DFT results

1. CoPt2 (I41/amd): r2SCAN computed energy band gap 0.00 eV
2. TaMo₄Se₁₀ (P1, triclinic): r2SCAN+rVV10 (remark: metallic, and in good metals electrons carry most of the heat) Pugh's ratio B/G 1.52, speed of sound (longitudinal) 3.67 km s⁻¹, transverse speed of sound 2.17 km s⁻¹, Debye-averaged speed of sound 2.41 km s⁻¹, Debye characteristic temperature 261 K, theoretical minimum κ_L 0.59 W m⁻¹ K⁻¹
3. chalcopyrite CuGaS₂: BLYP formation energy -0.61 eV atom⁻¹
4. ZnAu₂F₈ (P4/mcc, tetragonal): r2SCAN E above hull 24 meV atom⁻¹, E_coh 2.95 eV atom⁻¹, crystal density 6.51 g/cm³, formation energy per atom including spin-orbit coupling -1.580 eV atom⁻¹
5. CaCu₄In (F4̄3m, cubic): r2SCAN cell volume per atom 15.5 Å³/atom
6. CoNi7Cu4 (P-3m1): r2SCAN d_NN(Ni–Ni) 2.44 angstrom, shortest Co–Ni bond length 2.46 angstrom, d_NN(Cu–Cu) 2.47 angstrom
7. Ba₂Rh₃AuSn₄ (P4̄m2, tetragonal): r2SCAN ε_1 at 633 nm -8.1, dielectric loss factor ε″ at 633 nm wavelength 14
8. Ti2Pt9Sb (P4/mmm): r2SCAN L* 82, a* -2, b* coordinate in CIELAB colour space -3, CIELAB chroma C* 3
9. SnGe₃S₄ (Pmmm, orthorhombic): r2SCAN formation energy -0.19 eV atom⁻¹
10. Fddd Ag₂SO₄ (001)/Cmc2₁ Si₂N₂O (010): r2SCAN+rVV10 with HSE06 band edges VBO (film relative to the substrate) 0.371 eV, CBO (film relative to the substrate) -3.12 eV
11. FeTa₄S₈ (P6₃/mmc, hexagonal): r2SCAN Fermi-level density of states 0.37 per eV per atom
12. LaNiCuAl (R3m, rhombohedral): r2SCAN per-atom electron population of the occupied Cu(3d) states 9.7, occupied Cu 3d band center relative to the Fermi level -3.50 eV, per-atom electron population of the occupied Al(3p) states 2.5, occupied Al 3p band center relative to the Fermi level -2.62 eV
13. Rb₈Au₅Br (I4̄, tetragonal): r2SCAN shortest Rb–Au bond length 3.47 angstrom, shortest Rb–Br bond length 3.49 angstrom
14. HfNbRu₂ (Pmma, orthorhombic): r2SCAN Fermi-level DOS projected onto Hf 5d orbitals (per eV per Hf atom) 0.20, Fermi-level DOS projected onto Nb 4d orbitals (per eV per Nb atom) 1.20, Fermi-level DOS projected onto Ru 4d orbitals (per eV per Ru atom) 0.64
15. ScMoMn4 (F-43m): r2SCAN unscreened Drude plasma frequency ħω_p 1.74 eV, energy of the lowest plasmon mode 15.76 eV, solar absorptivity of the opaque material 43 %, luminous transmittance of a 10 nm thick film 18 %, mean interband ε″ (800–2500 nm) 39
16. MgMn₈Si₁₀O₃₀ (P1, triclinic): r2SCAN+U formation energy -2.72 eV atom⁻¹
17. Ca₂Pt₂GaGe₃ (Cm, monoclinic): r2SCAN B_0 67 GPa
18. Cu₆Zn₈Ge (R3̄, rhombohedral): r2SCAN Bader partial charge averaged over Cu sites -0.26 e, Bader partial charge averaged over Zn sites 0.21 e, Bader partial charge averaged over Ge sites -0.07 e
19. Ba₃Hf₂S₇ (I4/mmm, tetragonal), mobile holes (h⁺): r2SCAN with spin–orbit coupling (remark: The undoped crystal's own electrons and holes change the coefficient by 10 μV/K or more up to 10¹⁸ per cm³ at 900 K, and the second set's often at heavier doping and lower temperature too. Those values hang on the gap, and on giving electrons and holes the same relaxation time. r2SCAN usually makes a gap too narrow. HSE06 gives these bands a gap of 1.49 eV) thermopower S with 1e+18 carriers/cm³ at 900 K 262 μV/K, thermopower S with 1e+19 carriers/cm³ at 900 K 570 μV/K, thermopower S with 1e+20 carriers/cm³ at 900 K 383 μV/K, thermopower S with 1e+21 carriers/cm³ at 900 K 201 μV/K
20. Ba₃CrPu₂O₉ (P3m1, trigonal): r2SCAN+U per-atom electron population of the occupied Ba(5p) states 5.9, band center ε_5p − E_VBM of occupied Ba states -11.73 eV, per-atom electron population of the occupied Cr(3d) states 4.1, band center ε_3d − E_VBM of occupied Cr states -1.90 eV, per-atom electron population of the occupied Pu(6d) states 1.7, band center ε_6d − E_VBM of occupied Pu states -3.58 eV
21. 3R-CuAlO₂, interstitial aluminum: r2SCAN with HSE06 band edges (remark: further charges may be stable) number of unpaired electrons in the +3 charge state 0.00, number of unpaired electrons in the +2 charge state 1, number of unpaired electrons in the +1 charge state 0.00
22. ZrIr₄Sn₆ (I4̄2m, tetragonal): r2SCAN resistivity–mean free path product along the worst axis 37.2 ×10⁻¹⁶ Ω m²
23. NiTa₂F₁₂ (P1̄, triclinic): HSE06 computed energy band gap 6.35 eV
24. NaU2O2Br6 (Immm): r2SCAN+rVV10 formation energy -2.11 eV atom⁻¹